Simulation summary

formula; space group; theory; density [g/cm3]; cohesive energy (E_coh) [eV per atom]
NaLi2H3; Immm; DFT (r2SCAN); 1.10; 2.24